Calculated properties

With r2SCAN, we obtain for La2AuZn3 (Pmm2, No. 25) a hull distance of 15 meV per atom, a cohesive energy per atom of 3.16 eV/atom, a density of states at the Fermi energy of 0.83 per eV per atom, a band value of the electronic specific heat coefficient of 11.70 mJ/(mol K²), a crystallographic density Dx of 8.03 g/cc and a formation energy per atom including spin-orbit coupling of -0.562 eV/atom.
Calculations on Sc5CoIr4 (P4/mmm, No. 123) with r2SCAN yield a hull distance of 15 meV per atom, a cohesive energy per atom of 6.30 eV/atom, a density of states at the Fermi energy of 0.22 per eV per atom, a band value of the electronic specific heat coefficient of 5.2 mJ/(mol K²), a crystallographic density Dx of 10.67 g/cc and a formation energy per atom including spin-orbit coupling of -0.952 eV/atom.
With r2SCAN, we obtain for NaEuGa4 (P-6m2, No. 187) a hull distance of 12 meV per atom, a cohesive energy per atom of 2.87 eV/atom, a density of states at the Fermi energy of 0.54 per eV per atom, a band value of the electronic specific heat coefficient of 7.62 mJ/(mol K²) and a crystallographic density Dx of 6.05 g/cc.
Calculations on Hf2ZrIr2In3 (Amm2, No. 38) with r2SCAN yield a hull distance of 0.0 meV per atom, a cohesive energy per atom of 5.69 eV/atom, a density of states at the Fermi energy of 0.31 per eV per atom, a band value of the electronic specific heat coefficient of 5.92 mJ/(mol K²), a crystallographic density Dx of 12.3 g/cc and a formation energy per atom including spin-orbit coupling of -0.706 eV/atom.
Calculations on a-Zr28.2Ta3La2O66.8 with r2SCAN+rVV10 (remark: a learned potential made the glass) yield a phonon entropy Sph (T = 300 K) of 2.32 k_B per atom and a ZPE of 67.7 meV per atom.
With r2SCAN, we obtain for AgMn2Se4 (Fd-3m, No. 227) a hull distance of 0.0 meV per atom, a cohesive energy per atom of 3.37 eV/atom, a density of states at the Fermi energy of 0.38 per eV per atom, a band value of the electronic specific heat coefficient of 6.30 mJ/(mol K²) and a crystallographic density Dx of 5.70 g/cc.
With r2SCAN, we obtain for Ca3MgIn12 (P4/mmm, No. 123) a hull distance of 27 meV per atom, a cohesive energy per atom of 2.62 eV/atom, a density of states at the Fermi energy of 0.39 per eV per atom, a band value of the electronic specific heat coefficient of 14.6 mJ/(mol K²) and a crystallographic density Dx of 6.23 g/cc.
Calculations on Ni3CuSn2 (P6/mmm, No. 191) with PBEsol+DMFT yield a linear specific heat coefficient γ of 7.608 mJ/(mol K²).
With r2SCAN+rVV10, we obtain for amorphous antimony-selenium-sulfur (39 at.% Sb, 27 at.% Se and 34 at.% S) (remark: a learned potential made the glass) a phonon entropy Sph (T = 300 K) of 4.85 k_B per atom and a ZPE of 27.6 meV per atom.
When BaSnO3 (Pm-3m) is measured, the highest zone-centre phonon is 723 cm⁻¹ (cubic perovskite, single crystal, LO3 mode, flux-grown, far-IR spectroscopy). With r2SCAN, harmonic, we obtain for cubic BaSnO3 (Pm-3m) a DFT (r2SCAN) vibrational entropy at T = 298 K of 120.0 J/(mol K), a highest q = 0 phonon frequency from the analytic part of the r2SCAN dynamical matrix of 615 cm-1, a r²SCAN minimum phonon frequency (negative if imaginary, otherwise set to 0) of 0 cm-1, a lowest Γ-point optical phonon frequency (r2SCAN, negative if imaginary) of 132 cm-1, a first moment of the normalized r2SCAN phonon density of states of 291 cm-1 and a phonon zero-point energy computed with the r2SCAN functional of 54.2 meV per atom.
Calculations on La3Fe2Ru4 (P-1, No. 2) with r2SCAN yield a hull distance of 75 meV per atom, a cohesive energy per atom of 5.23 eV/atom, a density of states at the Fermi energy of 0.86 per eV per atom, a band value of the electronic specific heat coefficient of 18.36 mJ/(mol K²) and a crystallographic density Dx of 9.25 g/cc.
With r2SCAN, we obtain for WPt12Cu3 (P4/mmm, No. 123) a hull distance of 29 meV per atom, a cohesive energy per atom of 5.67 eV/atom, a density of states at the Fermi energy of 0.77 per eV per atom, a band value of the electronic specific heat coefficient of 29.1 mJ/(mol K²), a crystallographic density Dx of 19.25 g/cc and a formation energy per atom including spin-orbit coupling of -0.162 eV/atom.